First-principles data

r2SCAN gives Cu3Sb (space group Fm-3m) an E_above_hull of 210 meV per atom, an atomisation energy per atom of 3.35 eV per atom, a D(EF) of 0.26 per eV per atom, a bare linear specific-heat coefficient γb of 2.44 mJ/(mol K²), a density of 8.84 g/cm^3 and an E_form (SOC) of 0.213 eV per atom. In experiments on Cu3Sb (phase not stated), the formation enthalpy is -2.5 kcal/mol (298 K).
r2SCAN gives Au₅SnGe (space group P4/mmm, #123) an E_above_hull of 97 meV per atom, an atomisation energy per atom of 3.40 eV per atom, a D(EF) of 0.33 per eV per atom, a bare linear specific-heat coefficient γb of 5.46 mJ/(mol K²), a density of 14.49 g/cm^3 and an E_form (SOC) of 0.071 eV per atom.
r2SCAN predicts that Hf₂Fe₃Si₄ (space group Cmce, #64) has an E_above_hull of 30 meV per atom, an atomisation energy per atom of 5.57 eV per atom, a D(EF) of 0.40 per eV per atom, a bare linear specific-heat coefficient γb of 8.37 mJ/(mol K²), a density of 8.76 g/cm^3 and an E_form (SOC) of -0.526 eV per atom.
r2SCAN+rVV10 gives K₂TlTeS (space group P2₁/m, #11) an E_above_hull of 28 meV per atom, an atomisation energy per atom of 2.87 eV per atom, a D(EF) of 0.12 per eV per atom, a bare linear specific-heat coefficient γb of 1.40 mJ/(mol K²), a density of 4.44 g/cm^3 and an E_form (SOC) of -0.913 eV per atom.
r2SCAN predicts that Sc₂PdCu (space group Fm3̄m, #225) has an E_above_hull of 4 meV per atom, an atomisation energy per atom of 4.60 eV per atom, a D(EF) of 0.68 per eV per atom, a bare linear specific-heat coefficient γb of 6.44 mJ/(mol K²) and a density of 6.18 g/cm^3.
r2SCAN gives Zr₄Ir₃ (space group R3̄m, #166) an E_above_hull of 66 meV per atom, an atomisation energy per atom of 7.13 eV per atom, a D(EF) of 0.54 per eV per atom, a bare linear specific-heat coefficient γb of 8.96 mJ/(mol K²), a density of 11.4 g/cm^3 and an E_form (SOC) of -0.820 eV per atom.
r2SCAN predicts that Ta2NbAlB8 (space group P6/mmm) has an E_above_hull of 72 meV per atom, an atomisation energy per atom of 6.83 eV per atom, a D(EF) of 0.24 per eV per atom, a bare linear specific-heat coefficient γb of 6.8 mJ/(mol K²), a density of 8.71 g/cm^3 and an E_form (SOC) of -0.538 eV per atom.
r2SCAN+rVV10 predicts that Sr₆PS₄ (space group Cmcm, #63) has an E_above_hull of 52 meV per atom, an atomisation energy per atom of 4.56 eV per atom, a D(EF) of 0.03 per eV per atom, a bare linear specific-heat coefficient γb of 0.7 mJ/(mol K²) and a density of 3.57 g/cm^3.